tetragonal CoP (No. 109); PBEsol+SOC; density of states within about 0.2 eV of the Fermi energy: 0.836 states/eV per atom
Sc4W3S (Cmmm); r²SCAN; density of states within about 0.2 eV of the Fermi energy: 0.684 states/eV per atom
tetragonal GaPdMg (No. 107); HSEsol; density of states within about 0.2 eV of the Fermi energy: 0.243 states/eV per atom; average Fermi velocity: 9.991 10⁵ m/s
δ-Al3Pd2 (No. 164), shear strain of +2.25% between the [0001] and [11-20] directions; revTPSS; density of states within about 0.2 eV of the Fermi energy: 0.239 states/eV per atom
tetragonal Pd5MgP (No. 123); r²SCAN; density of states within about 0.2 eV of the Fermi energy: 0.284 states/eV per atom
monoclinic Mn2PbHgTe4 (No. 12); GGA-PBEsol; density of states within about 0.2 eV of the Fermi energy: 0.393 states/eV per atom; spin polarization near the Fermi level: 50.11 %; maximum site-projected spin moment: 3.684 Bohr magnetons
tetragonal CoW2 (No. 140), (101)-oriented surface, 3.7 Å thick layer; AM05; density of states within about 0.2 eV of the Fermi energy: 1.257 states/eV per atom
WPd3 (I4/mmm), +2% uniaxial strain along [110], other dimensions held; GGA-PBEsol; density of states within about 0.2 eV of the Fermi energy: 0.679 states/eV per atom; average Fermi velocity: 3.801 10⁵ m/s; energy relative to the unstrained structure: 7.306 meV atom⁻¹; uniaxial stress σ (positive in tension): 7.692 GPa
MgCuGa (P-62m); optB86b-vdW; density of states within about 0.2 eV of the Fermi energy: 0.335 states/eV per atom
monoclinic Fe2CrI6 (No. 12); r²SCAN; density of states within about 0.2 eV of the Fermi energy: 0.364 states/eV per atom; spin polarization near the Fermi level: 50.20 %; maximum site-projected spin moment: 3.728 Bohr magnetons
MnRhPtIn (F-43m); r2SCAN-L; density of states within about 0.2 eV of the Fermi energy: 0.445 states/eV per atom; average Fermi velocity: 5.436 10⁵ m/s; spin polarization near the Fermi level: -5.64 %; maximum site-projected spin moment: 3.984 Bohr magnetons
orthorhombic GaCu6Sb (No. 25), shear strain of +4.5% between the [001] and [100] directions; r2SCAN+rVV10; density of states within about 0.2 eV of the Fermi energy: 0.259 states/eV per atom